Computed values

Ba2N2Zn (I4/mmm) by r²SCAN+rVV10 → net moment 0.00 μB per atom